Computed values

[DFT (LDA)] fergusonite YNbO4 in C2/c: unit cell volume = 281.5 Å³, number of atoms in the cell = 24, volume per atom = 11.73 Å³
[DFT-r2SCAN] rhombohedral Pt2SiGe2 in R3m: unit cell volume (hexagonal axes) = 625.3 Å³, number of formula units Z = 6
[DFT-r2SCAN] LaFe2Al9 in P6/mmm: unit cell volume (12 atoms) = 207.7 Å³
[PBEsol+D3] tetragonal K2GeBr6 in I4/m: unit cell volume = 526.2 Å³, number of formula units Z = 2
[DFT (LDA)] trigonal GaAl5 in P-3m1: unit cell volume (6 atoms) = 96.05 Å³
[r2SCAN+rVV10] Nb2Co3Ni3 in C222: unit cell volume = 193.0 Å³, number of formula units Z = 2
[M06-SX] TiPdNiSn in F-43m: unit cell volume (Z = 4) = 244.0 Å³
[DFT-PBEsol] CdMg4S2Se3 in R3m: unit cell volume (hexagonal axes, 30 atoms) = 752.4 Å³
[r2SCAN+rVV10] C13H14BN3O in P1: unit cell volume = 308.2 Å³, number of atoms in the cell = 32
[MACE-MPA-0+D3(BJ) (machine-learned potential)] YBr3 in C2/m: unit cell volume (16 atoms) = 553.9 Å³
[WC] tetragonal In2Ga2BN5 in I-4m2: unit cell volume = 234.6 Å³, number of atoms in the cell = 20
[DFT-r2SCAN] hcp elemental sodium: unit cell volume (2 atoms) = 75.48 Å³, volume per atom = 37.74 Å³
[DFT-PBEsol] LaCN2F in Cmcm: unit cell volume (20 atoms) = 258.6 Å³, volume per atom = 12.93 Å³
[DFT-r2SCAN] monoclinic Cs11KMg2Ge16 in P2_1: unit cell volume = 2530 Å³, number of formula units Z = 2, volume per atom = 42.16 Å³
[DFT-r2SCAN] monoclinic CaLaZn(PO4)F4 in C2: unit cell volume (Z = 2) = 303.6 Å³
[DFT-PBE] Li5Cl4Br in I4/mmm: unit cell volume (20 atoms) = 364.3 Å³, volume per atom = 18.22 Å³
[DFT-r2SCAN] rhombohedral HfTaCN in R3m: unit cell volume (hexagonal axes) = 137.0 Å³, number of atoms in the cell = 12, volume per atom = 11.42 Å³
[PET-OMat-S (machine-learned potential)] monoclinic AgCrSTe in Cm: unit cell volume = 176.0 Å³, number of atoms in the cell = 8
[DFT-PBEsol] WMo2 in P-1: unit cell volume (Z = 2) = 92.73 Å³, volume per atom = 15.46 Å³
[rigid-ion Morse (force field)] alpha-PbO2-type germanium(IV) oxide in Pbcn: unit cell volume (Z = 4) = 112.2 Å³
[DFT-HSE06] orthorhombic ZrFe2Al in Immm (remark: doubtful: the cells may be in different spin or electronic states, so their differences needn't come from the stated change): unit cell volume = 125.2 Å³, number of formula units Z = 2
[MEAM (force field)] monoclinic CrCo2Ni2 in C2/m: unit cell volume = 111.1 Å³, number of formula units Z = 2, volume per atom = 11.11 Å³
[DFT-r2SCAN] rhombohedral In2TeS in R-3m: unit cell volume (hexagonal axes, 12 atoms) = 313.9 Å³
[DFT (LDA)] monoclinic ScNi3As2 in C2/m: unit cell volume (36 atoms) = 476.6 Å³
[r2SCAN+rVV10] CaBiO2Cl in Cmcm: unit cell volume (20 atoms) = 363.8 Å³, volume per atom = 18.19 Å³
[r2SCAN+D3(BJ)] monoclinic C8H4P2 in P2_1/c (remark: doubtful: it relaxed to a cell whose proportions differ from the given one's by over 8%): unit cell volume (Z = 2) = 396.0 Å³
[r2SCAN+rVV10] monoclinic RbBiSiS4 in P2_1/c: unit cell volume = 733.6 Å³, number of atoms in the cell = 28
[r2SCAN+rVV10] tetragonal RbScO2 in I-42d: unit cell volume = 298.6 Å³, number of formula units Z = 4, volume per atom = 18.66 Å³
[r2SCAN+rVV10] rhombohedral Ta7V6 in R-3m: unit cell volume (hexagonal axes, 39 atoms) = 618.8 Å³
[DFT-r2SCAN] monoclinic La2Co2In2C in C2/m: unit cell volume = 292.9 Å³, number of formula units Z = 2, volume per atom = 20.92 Å³
[PBE+D3(BJ)] monoclinic Mg2CaCl6 in C2/m: unit cell volume = 427.6 Å³, number of formula units Z = 2
[DFT-r2SCAN] Cs2LiAgThO4 in Cm: unit cell volume = 344.2 Å³, number of atoms in the cell = 18, volume per atom = 19.12 Å³